Calculated properties

## Y4MoFe7Si8 in C2
r²SCAN results
magnetic moment per formula unit: 17.68 μB